First-principles data

crystal & space group & case & functional & remark & result \\
\hline
MgZrN$_{2}$ & R$\bar{3}$m, rhombohedral & biaxially strained by -3% in the (0001) plane & r2SCAN & - & frequency of the lowest Γ-point optical mode (negative values denote imaginary frequencies) 174.4 cm^-1; isotropic average of the lattice thermal conductivity tensor at 300 K 26.15 W m-1 K-1; κ$_{L}$ perpendicular to c at 300 K 30.54 W m-1 K-1; orientation-averaged phonon thermal conductivity at 300 K for isotopically pure material 27.62 W m-1 K-1 \\
Mn$_{2}$Fe$_{2}$PdPt & P2/m, monoclinic & - & r2SCAN & not the ground state & frequency of the lowest Γ-point optical mode (negative values denote imaginary frequencies) 86.20 cm^-1 \\
KSe (dipotassium diselenide) & P6$_{3}$/mmc, hexagonal & - & optPBE-vdW & - & frequency of the lowest Γ-point optical mode (negative values denote imaginary frequencies) 43.78 cm^-1 \\
ScAgAlSn & Pmmm, orthorhombic & using the ScAgGaSn cell parameters & PET-OMat-S (machine-learned potential) & - & frequency of the lowest Γ-point optical mode (negative values denote imaginary frequencies) 64.52 cm^-1 \\